Calculated properties

| Crystal | Symmetry | Theory | Mean atomic volume [A^3/atom] |
|---|---|---|---|
| Bi2Fe | Pnnm | r2SCAN meta-GGA | 25.2 |